According to r2SCAN+rVV10, a stack of two Ta2Pd3Te5 monolayers has a normal stiffness of 55.1 GPa/nm, a shear stiffness of 18.3 GPa/nm and a z_min(upper-layer nuclei) − z_max(lower-layer nuclei) of 2.92 Å.